- YTaCo4B4 in P4/mmm: the bands' velocities (r²SCAN, with PBEsol's spin-orbit correction) plasma energy in r2SCAN, with any correction for spin-orbit coupling 3.85 eV
- TiVGa6 in P4/mmm, (112) surface: r²SCAN+rVV10 work function 4.35 eV
- Cs2KTmF6 in Fm-3m: r2SCAN mean electron mass 0.48 m_e
- TaWC2 in Imm2: r2SCAN energy of formation -0.25 eV/atom
- Y3Mg3RhCuAu in P-6: r2SCAN absorption of a small sphere in water (400 to 700 nm) 21 μm²/μm³, absorption of a small sphere in water (700 to 1350 nm) 5.3 μm²/μm³
- CuGa3P2Se2 in P-4m2, Cu 2p core level, reference: copper, in space group 225: r2SCAN binding energy from the valence band top 932.34 eV, binding energy shift -0.36 eV, initial state part of the shift -1.41 eV, screening part of the shift 1.05 eV
- Ba2Bi2O7 in Imma, free holes: r²SCAN with spin–orbit coupling (remark: The undoped crystal's own electrons and holes change the coefficient by 10 μV/K or more up to 10¹⁸ per cm³ at 600 K and up to 10²⁰ at 900 K, and the second set's often at heavier doping and lower temperature too. Those values, of which some even have their sign reversed, hang on the gap, and on giving electrons and holes the same relaxation time. r2SCAN usually makes a gap too narrow. HSE06 gives these bands a gap of 1.47 eV) highest power factor over relaxation time (300 K) 15 ×10¹⁰ W/(m K² s), highest power factor over relaxation time (600 K) 21 ×10¹⁰ W/(m K² s), highest power factor over relaxation time (900 K) 22 ×10¹⁰ W/(m K² s)
- BaTb2O4 in Pnma, calculated at 300 K: r2SCAN lattice thermal conductivity (a) 4.0 W/(m K), lattice thermal conductivity (b) 8.5 W/(m K), lattice thermal conductivity (c) 3.6 W/(m K)